{"formula": "AgTa4S8", "sg": "P6_3/mmc", "xc": "r²SCAN", "energy above hull (E_hull) [meV/atom]": 0.0, "crystal binding energy relative to isolated atoms [eV atom⁻¹]": 5.61, "total DOS at the Fermi energy [per eV per atom]": 0.40, "band-structure Sommerfeld coefficient γ_band [mJ/(mol K²)]": 12.3, "ρ_calc [g/cm³]": 6.96, "DFT+SOC formation energy [eV atom⁻¹]": -1.120}
{"formula": "Ag6Au12Sb", "sg": "R-3", "xc": "r²SCAN", "energy above hull (E_hull) [meV/atom]": 104, "crystal binding energy relative to isolated atoms [eV atom⁻¹]": 3.16, "total DOS at the Fermi energy [per eV per atom]": 0.28, "band-structure Sommerfeld coefficient γ_band [mJ/(mol K²)]": 12.5, "ρ_calc [g/cm³]": 14.83, "DFT+SOC formation energy [eV atom⁻¹]": 0.049}
{"formula": "half-Heusler HoNiBi", "case": "element: Ni", "xc": "r²SCAN, harmonic", "first phonon band gap edge ratio from r2SCAN (upper/lower, 1 when there is no gap)": 1, "r2SCAN zero-point vibrational energy [meV/atom]": 22.9, "lattice vibrational entropy (r2SCAN, T = 298 K) [J/(mol K)]": 119.7, "mean vibration frequency of nickel atoms with the r²SCAN meta-GGA [1/cm]": 156, "nickel mean force constant ⟨F⟩ calculated with r2SCAN [N/m]": 86, "single-axis r.m.s. atomic displacement √⟨u²⟩ of Ni at T = 0 K (r2SCAN meta-GGA) [Å]": 0.0444}
{"formula": "LaYAl6", "sg": "P-6m2", "xc": "r²SCAN", "energy above hull (E_hull) [meV/atom]": 15, "crystal binding energy relative to isolated atoms [eV atom⁻¹]": 4.16, "total DOS at the Fermi energy [per eV per atom]": 0.33, "band-structure Sommerfeld coefficient γ_band [mJ/(mol K²)]": 6.16, "ρ_calc [g/cm³]": 3.85}
{"formula": "NaBeN", "sg": "Cmce", "xc": "r²SCAN, harmonic", "first phonon band gap edge ratio from r2SCAN (upper/lower, 1 when there is no gap)": 1.02, "r2SCAN zero-point vibrational energy [meV/atom]": 85.7, "lattice vibrational entropy (r2SCAN, T = 298 K) [J/(mol K)]": 48.3}
{"formula": "Mg17RhZn11", "sg": "Cm", "xc": "r²SCAN", "energy above hull (E_hull) [meV/atom]": 29, "crystal binding energy relative to isolated atoms [eV atom⁻¹]": 1.87, "total DOS at the Fermi energy [per eV per atom]": 0.28, "band-structure Sommerfeld coefficient γ_band [mJ/(mol K²)]": 19.1, "ρ_calc [g/cm³]": 3.94}
{"formula": "Ni2GaO4", "sg": "Fd-3m", "xc": "r²SCAN+U", "energy above hull (E_hull) [meV/atom]": 14, "total DOS at the Fermi energy [per eV per atom]": 0.39, "band-structure Sommerfeld coefficient γ_band [mJ/(mol K²)]": 6.37, "ρ_calc [g/cm³]": 6.00}
{"formula": "Sc2IrIn8", "sg": "P4/mmm", "xc": "a learned potential, harmonic, on a structure that the potential relaxed and DFT didn't", "upper edge divided by lower edge of the lowest-frequency gap in the phonon spectrum computed with a machine-learning force field (1 without a gap)": 1, "ZPE (MLIP) [meV/atom]": 22.3, "vibrational contribution to the entropy at T = 298 K (ML potential) [J/(mol K)]": 452}